{"compound": "ZnBeSe2", "space_group": "Pmn21", "method": "r2SCAN", "elastic tensor component C44 [GPa]": 53.7, "elastic tensor component C55 [GPa]": 52.0, "elastic tensor component C66 [GPa]": 27.2}
{"compound": "In7AlAs8", "space_group": "F-43m", "method": "r²SCAN+rVV10", "bulk elastic modulus [GPa]": 62}
{"compound": "Zr6B2CS3", "space_group": "C2/m", "method": "r2SCAN", "real part of the dielectric constant at a wavelength of 633 nm": 9.4, "imaginary permittivity ε″ at 633 nm": 8.5}
{"compound": "RuSbO4", "space_group": "P2/c", "method": "r2SCAN", "mean combined spin moment of each Ru atom and the polarization it induces [μ_B]": 1}
{"compound": "I4/mmm Y2BiO2(001) on I41/amd YSi2(001)", "method": "r²SCAN+rVV10", "work of separation [J/m²]": 2.33, "smallest cross-interface atomic separation [angstrom]": 3.03, "Φ(film) − Φ(substrate) [eV]": -0.65}
{"compound": "AuSnIrS3", "space_group": "Cmcm", "method": "r2SCAN", "principal component of the electric field gradient at the tin site [×10²¹ V/m²]": -16.3, "EFG asymmetry parameter η at the Sn site": 0.42}
{"compound": "ScAuO2", "space_group": "R-3m", "method": "SevenNet-0 (machine-learned potential)", "volume [A^3/atom]": 14}
{"compound": "MnRu6Si5", "space_group": "Cmmm", "method": "r2SCAN", "density [g/cm^3]": 8.89}
{"compound": "1T-HfS2", "method": "MS2", "remark": "doubtful: it includes the strain energy of another functional's geometry", "formation energy from the elements [eV per atom]": -1.7}
{"compound": "Nb3Ru4Al", "space_group": "R-3m", "method": "r2SCAN", "remark": "doubtful: the average over energy may be far from the value at the Fermi level itself, and can even change the other way", "density of states within about 0.2 eV of the Fermi energy [states/eV per atom]": 0.873}
{"compound": "ZnRh2O4", "space_group": "Fd-3m", "system": "(111) surface", "method": "r2SCAN", "surface energy [J/m²]": 1.8}
{"compound": "SmRh3C", "space_group": "Pm-3m", "method": "r2SCAN", "elastic tensor component C11 [GPa]": 308, "elastic tensor component C12 [GPa]": 158, "elastic tensor component C44 [GPa]": 75.7}
{"compound": "orthorhombic ZnGeN2", "system": "at 600 K", "method": "r2SCAN", "lattice thermal conductivity along the a axis [W/m-K]": 27, "κL,b [W/m-K]": 28, "lattice thermal conductivity κl in the c direction [W/m-K]": 28}
{"compound": "Ca3FeRhO6", "space_group": "R-3c", "method": "r²SCAN+U", "shear modulus [GPa]": 67, "Young's modulus (Y) [GPa]": 174}
{"compound": "PbAtBr2", "space_group": "C2/m", "method": "r²SCAN+rVV10", "me* (DOS) [m0]": 5.2, "300 K effective density of conduction-band states NC [cm^-3]": 3e+20, "energy difference between the first and second conduction bands [eV]": 1.13, "hole effective mass [m0]": 1.5, "mh* (DOS) [m0]": 4.7, "valence band effective density of states Nv at 300 K [cm^-3]": 2.5e+20}
{"compound": "CuZnSeS", "space_group": "R3m", "method": "r2SCAN", "bandwidth of hyperbolic dispersion [eV]": 0.00, "mean imaginary part of the interband dielectric function from 800 to 2500 nm": 10}
{"compound": "SrCaZnP2", "space_group": "Cmc21", "system": "O on P's site, site 4a at 0 0.42 0.8, in the growth that favours it most", "method": "r²SCAN with HSE06 band edges", "remark": "further charges may be stable", "formation energy in the +1 charge state with the Fermi level at the valence band maximum [eV]": 1.24, "formation energy in the -1 charge state with the Fermi level at the valence band maximum [eV]": 3.18}
{"compound": "Ca6Mg2CN", "space_group": "P4/mmm", "system": "at 1 GPa", "method": "HSE06", "theoretical band gap Eg [eV]": 0.0}
{"compound": "SrYRh2In4", "space_group": "Amm2", "method": "r2SCAN", "nearest-neighbour Rh–In distance [angstrom]": 2.75, "nearest-neighbour Sr–Rh distance [angstrom]": 2.89, "nearest-neighbour Y–Rh distance [angstrom]": 2.89}
{"compound": "NdSeF", "space_group": "P4/nmm", "system": "positive charge carriers (holes)", "method": "HSE06", "maximum power factor per unit relaxation time (PF/τ) at 300 K [×10¹⁰ W/(m K² s)]": 15, "maximum power factor per unit relaxation time (PF/τ) at 600 K [×10¹⁰ W/(m K² s)]": 31, "maximum power factor per unit relaxation time (PF/τ) at 900 K [×10¹⁰ W/(m K² s)]": 45}
{"compound": "Ti3O", "space_group": "P-31c", "system": "at 600 K", "method": "r2SCAN", "frequency ω at which the normalized cumulative κL reaches 50% [1/cm]": 117, "frequency ω at which the normalized cumulative κL reaches 90% [1/cm]": 222}
{"compound": "CaGaAlS4", "space_group": "Cmcm", "method": "r2SCAN", "shear modulus [GPa]": 19.4, "Young's modulus (Y) [GPa]": 52.5, "ν": 0.35, "density [g/cm^3]": 2.76, "bulk modulus B [GPa]": 59.6, "universal elastic anisotropy (AU)": 4.7}
{"compound": "ScZr3Co2", "space_group": "Pmc21", "method": "r2SCAN", "critical temperature for antiferromagnetic order [K]": 272, "magnetic transition temperature from mean-field theory (MFT) [K]": 369}
{"compound": "La2RhPt3Ga4", "space_group": "P-4m2", "method": "r2SCAN", "electronic density of states at the Fermi level N(EF) [per eV per atom]": 0.63}